MPB, on r2SCAN with the gap of HSE06 predicts that MgAl2O4 spinel (Fd-3m) has a lower wavelength bound of a waveguide's anomalous-dispersion regime of 559 nm.

MPB, on r2SCAN with the gap of HSE06 predicts that Ca1 O6 Pb1 Ti2 (Amm2, no. 38) has a lower wavelength bound of a waveguide's anomalous-dispersion regime of 597 nm.